First-principles data

According to PBEsol+DMFT at 1200 K with a fixed double counting, paramagnetic, C14 FeBe₂ (double counting: fixed, kelvin: 1200) has a paramagnet's gap by DMFT of 0.0 eV, a mass enhancement by DMFT of 1.9, an electronic heat capacity coefficient γ by DMFT, per formula unit of 19.0 mJ/(mol K²), a paramagnet's largest lasting local moment along one axis by DMFT of 1.2 μB and a largest instantaneous local moment along one axis by DMFT of 1.93 μB. As measured, FeBe2 (P63/mmc) has a band gap of 0 eV (a metal, no gap) and a Sommerfeld coefficient of 4.32 mJ/(mol K²).

According to PBEsol+DMFT at 600 K with a fixed double counting, paramagnetic, LaNi4Cu (space group P6/mmm) (double counting: fixed, kelvin: 600) has a paramagnet's gap by DMFT of 0.0 eV, a mass enhancement by DMFT of 1.7, an electronic heat capacity coefficient γ by DMFT, per formula unit of 34.2 mJ/(mol K²), a paramagnet's largest lasting local moment along one axis by DMFT of 0.2 μB and a largest instantaneous local moment along one axis by DMFT of 1.02 μB. In experiments on LaNi4Cu (Haucke compound, P6/mmm), the band gap is 0 eV (a metal, no gap) and the Sommerfeld coefficient is 31.8 mJ/(mol K²) (polycrystal, low-temperature calorimetry).

According to PBEsol+DMFT at 600 K with a fixed double counting, paramagnetic, full-Heusler Ni₂TiSn (double counting: fixed, kelvin: 600) has a paramagnet's gap by DMFT of 0.0 eV, a mass enhancement by DMFT of 1.3, an electronic heat capacity coefficient γ by DMFT, per formula unit of 6.8 mJ/(mol K²), a paramagnet's largest lasting local moment along one axis by DMFT of 0.1 μB and a largest instantaneous local moment along one axis by DMFT of 1.62 μB. Experimentally, Ni2TiSn (Heusler, Fm-3m) has a band gap of 0 eV (a metal, no gap) and a Sommerfeld coefficient of 6.88 mJ/(mol K²).